Calculated properties

formula  space group  theory  conventional cell volume (hexagonal axes) [Å³]  number of atoms in the cell
LiAgPb2I6  R3  r2SCAN+SOC  1147  30